With r²SCAN, we obtain for Ac2MgRhO6 (P2_1/c) a calculated band gap in the semiconducting spin channel of 2.41 eV.

Calculations on Mn2(PO4)3 (R-3) with r2SCAN+U yield a calculated band gap in the semiconducting spin channel of 2.35 eV.